Formula & Symmetry & Theory & Result \\
\hline
tetragonal Mo$_{2}$PtRh & P4/mmm, No. 123 & LDA & conventional cell volume 57.44 Å³; number of atoms in the cell 4; volume per atom 14.36 Å³ \\
cubic RbCsHgTe & F$\bar{4}$3m, No. 216 & PET-OMat-S (machine-learned potential) & volume of the conventional unit cell 715.4 Å³; number of atoms in the cell 16; volume per atom 44.71 Å³ \\
rhombohedral Li$_{6}$BaBi$_{2}$Te & R3m, No. 160 & HSE06+D3 & unit-cell volume (hexagonal axes, 30 atoms) 641.4 Å³; volume per atom 21.38 Å³ \\
hexagonal CaCdPb & P$\bar{6}$2m, No. 189 & PBEsol & cell volume V (Z = 3) 241.1 Å³ \\
monoclinic Ba$_{2}$N$_{2}$F & C2/c, No. 15 & vdW-DF3-opt2 & unit cell volume 394.1 Å³; number of formula units Z 4 \\
cubic CuAl & Pm$\bar{3}$m, No. 221 & PET-MAD-S 1.6 (machine-learned potential) & unit cell volume 25.88 Å³; number of atoms in the cell 2 \\
CsCuC2 & P4/mmm & PBEsol & unit cell volume (4 atoms) 110.2 Å³ \\
rhombohedral InGa$_{2}$Se$_{2}$ & R3m, No. 160 & SG4 & volume of the unit cell (hexagonal axes, Z = 3) 326.9 Å³; volume per atom 21.79 Å³ \\
V2Mn2Fe5Al4 & Cmcm & r2SCAN & cell volume (Z = 4) 625.6 Å³ \\
CsPbInCl6 & P312 & MACE-MPA-0 (machine-learned potential) & unit-cell volume 357.6 Å³; number of atoms in the cell 9; volume per atom 39.74 Å³ \\
monoclinic Mg$_{2}$La$_{2}$Ag$_{3}$AuIn$_{2}$ & C2, No. 5 & r2SCAN & cell volume (Z = 2) 476.7 Å³ \\
hexagonal Ni$_{2}$InGa & P6$_{3}$/mmc, No. 194 & r2SCAN & cell volume 113.8 Å³; number of formula units Z 2 \\
cubic Ga & Fm$\bar{3}$m, No. 225 & r2SCAN-L & unit-cell volume 72.82 Å³; number of atoms in the cell 4 \\
Mg2Ge & P-62m & r2SCAN & volume of the unit cell 177.8 Å³; number of atoms in the cell 9; volume per atom 19.76 Å³ \\
cubic Sr$_{3}$PbS$_{4}$ & Pm$\bar{3}$m, No. 221 & LDA & cell volume (8 atoms) 206.7 Å³ \\
monoclinic PtCo$_{3}$Ge$_{2}$Si$_{2}$ & Pm, No. 6 & PBEsol & cell volume V 103.3 Å³; number of formula units Z 1 \\